Simulation summary

With r2SCANh, we obtain for Lu6CuIn5O18 (Cm) a unit-cell volume of 788.4 Å³, a number of atoms in the cell of 60 and a volume per atom of 13.14 Å³. With Stillinger-Weber (force field), we obtain for trigonal CdZn2Se3 (P3m1) a unit-cell volume of 145.8 Å³ and a number of atoms in the cell of 6. With DFT (r2SCAN), we obtain for marcasite FeTe2 a unit-cell volume (Z = 2) of 127.1 Å³. With BKS (force field), we obtain for orthorhombic SiO2 (P212121) a unit-cell volume (Z = 8) of 316.3 Å³ and a volume per atom of 13.18 Å³. Calculations on tetragonal Ba2SrSn2O7 (I4/mmm) with DFT (r2SCAN) yield a unit-cell volume (24 atoms) of 362.4 Å³. Calculations on rhombohedral YZrTiNi9 (R3m) with r2SCAN+SOC yield a unit-cell volume (hexagonal axes, Z = 3) of 468.2 Å³ and a volume per atom of 13.01 Å³. Calculations on tetragonal Y4ScPd5 (P4/mmm) with DFT (r2SCAN) yield a unit-cell volume (Z = 1) of 206.9 Å³. Calculations on BaGeBi2 (Cmcm) with DFT (LDA) yield a unit-cell volume (Z = 4) of 489.2 Å³ and a volume per atom of 30.58 Å³. Calculations on triclinic C8H22CeCl3O3 (P-1) with r2SCAN+rVV10 yield a unit-cell volume of 748.9 Å³ and a number of atoms in the cell of 74. Calculations on orthorhombic KScSn2O6 (Amm2) with SevenNet-l3i5 (machine-learned potential) yield a unit-cell volume (20 atoms) of 274.8 Å³. With LAK, we obtain for tetragonal Ti2Rh (I4/mmm) a unit-cell volume (6 atoms) of 95.27 Å³ and a volume per atom of 15.88 Å³. Calculations on tetragonal Mg6NiFeO8 (I4/mmm) with r2SCAN+U yield a unit-cell volume of 300.5 Å³ and a number of formula units Z of 2.